With r²SCAN, we obtain for monoclinic Cu2ScO4 (C2/c, #15) a CV at 50 K of 11.9 J/(mol K), a CV at 100 K of 46.2 J/(mol K), a CV at 200 K of 102.2 J/(mol K), a CV at 298 K of 132.3 J/(mol K), a CV at 600 K of 161.7 J/(mol K) and a CV at 1000 K of 170.1 J/(mol K).
Calculations on zinc-blende InP (F-43m, #216) with r2SCAN+rVV10 yield a CV at 50 K of 14.6 J/(mol K), a CV at 100 K of 26.6 J/(mol K), a CV at 200 K of 40.2 J/(mol K), a CV at 298 K of 45.0 J/(mol K), a CV at 600 K of 48.6 J/(mol K) and a CV at 1000 K of 49.4 J/(mol K). In experiments on it, the heat capacity is 45.44 J/(mol K) (cubic).
Calculations on Mn2GaGe (I4mm) with r²SCAN yield a CV at 50 K of 26.8 J/(mol K), a CV at 100 K of 63.6 J/(mol K), a CV at 200 K of 88.0 J/(mol K), a CV at 298 K of 94.0 J/(mol K), a CV at 600 K of 98.4 J/(mol K) and a CV at 1000 K of 99.2 J/(mol K).
Calculations on triclinic Ca2ZrTiGe2O10 (P-1, #2) with r²SCAN yield a CV at 50 K of 40 J/(mol K), a CV at 100 K of 123 J/(mol K), a CV at 200 K of 238 J/(mol K), a CV at 298 K of 299 J/(mol K), a CV at 600 K of 366 J/(mol K) and a CV at 1000 K of 387 J/(mol K).
With r²SCAN, we obtain for hexagonal ThIrGa (P-62m, #189) a CV at 50 K of 36.0 J/(mol K), a CV at 100 K of 59.7 J/(mol K), a CV at 200 K of 70.5 J/(mol K), a CV at 298 K of 72.9 J/(mol K), a CV at 600 K of 74.4 J/(mol K) and a CV at 1000 K of 74.7 J/(mol K).
Calculations on C40 TaSi2 (P6_222, #180) with r²SCAN yield a CV at 50 K of 8.4 J/(mol K), a CV at 100 K of 29.4 J/(mol K), a CV at 200 K of 55.5 J/(mol K), a CV at 298 K of 64.8 J/(mol K), a CV at 600 K of 72.0 J/(mol K) and a CV at 1000 K of 73.8 J/(mol K). In the lab, TaSi2 (P6222) shows a heat capacity of 65.34 J/(mol K) (298.15 K).
Calculations on orthorhombic RbAs (P2_12_12_1, #19) with r2SCAN+rVV10 yield a CV at 50 K of 27.4 J/(mol K), a CV at 100 K of 40.8 J/(mol K), a CV at 200 K of 47.2 J/(mol K), a CV at 298 K of 48.6 J/(mol K), a CV at 600 K of 49.6 J/(mol K) and a CV at 1000 K of 49.8 J/(mol K).
With r²SCAN, we obtain for K3NpO4(OH)2·2H2O (P21/c) a CV at 50 K of 70 J/(mol K), a CV at 100 K of 153 J/(mol K), a CV at 200 K of 236 J/(mol K), a CV at 298 K of 283 J/(mol K), a CV at 600 K of 353 J/(mol K) and a CV at 1000 K of 389 J/(mol K).
With r²SCAN, we obtain for monoclinic MgNb2O6 (P2_1/c, #14) a CV at 50 K of 17.1 J/(mol K), a CV at 100 K of 56.7 J/(mol K), a CV at 200 K of 126.9 J/(mol K), a CV at 298 K of 164.7 J/(mol K), a CV at 600 K of 205.2 J/(mol K) and a CV at 1000 K of 216.9 J/(mol K).
With r²SCAN, we obtain for monoclinic Ca2N2S (C2/c, #15) a CV at 50 K of 19.5 J/(mol K), a CV at 100 K of 58.5 J/(mol K), a CV at 200 K of 94.5 J/(mol K), a CV at 298 K of 106.0 J/(mol K), a CV at 600 K of 116.5 J/(mol K) and a CV at 1000 K of 121.0 J/(mol K).
With r²SCAN, we obtain for tetragonal Ti8AlC4 (I4/m, #87) a CV at 50 K of 21 J/(mol K), a CV at 100 K of 95 J/(mol K), a CV at 200 K of 198 J/(mol K), a CV at 298 K of 248 J/(mol K), a CV at 600 K of 300 J/(mol K) and a CV at 1000 K of 316 J/(mol K).
Calculations on tetragonal Ba10MnRu4O20 (I4/mmm, #139) with r2SCAN+U yield a CV at 50 K of 161 J/(mol K), a CV at 100 K of 382 J/(mol K), a CV at 200 K of 644 J/(mol K), a CV at 298 K of 749 J/(mol K), a CV at 600 K of 840 J/(mol K) and a CV at 1000 K of 861 J/(mol K).
With r2SCAN+U, we obtain for La2CrSbO7 (Imma) a CV at 50 K of 31 J/(mol K), a CV at 100 K of 86 J/(mol K), a CV at 200 K of 172 J/(mol K), a CV at 298 K of 216 J/(mol K), a CV at 600 K of 256 J/(mol K) and a CV at 1000 K of 267 J/(mol K).
Calculations on tetragonal Cs2SeBr4Cl2 (I4/mmm, #139) with r2SCAN+rVV10 yield a CV at 50 K of 122.4 J/(mol K), a CV at 100 K of 180.9 J/(mol K), a CV at 200 K of 210.6 J/(mol K), a CV at 298 K of 217.8 J/(mol K), a CV at 600 K of 223.2 J/(mol K) and a CV at 1000 K of 224.1 J/(mol K).
With r²SCAN, we obtain for YbRh (Pm-3m) a CV at 50 K of 24.2 J/(mol K), a CV at 100 K of 40.6 J/(mol K), a CV at 200 K of 47.2 J/(mol K), a CV at 298 K of 48.6 J/(mol K), a CV at 600 K of 49.6 J/(mol K) and a CV at 1000 K of 49.8 J/(mol K).
With r2SCAN+rVV10, we obtain for hexagonal Sr5Bi3 (P6_3/mcm, #193) a CV at 50 K of 124.8 J/(mol K), a CV at 100 K of 174.4 J/(mol K), a CV at 200 K of 192.8 J/(mol K), a CV at 298 K of 196.0 J/(mol K), a CV at 600 K of 198.4 J/(mol K) and a CV at 1000 K of 199.2 J/(mol K).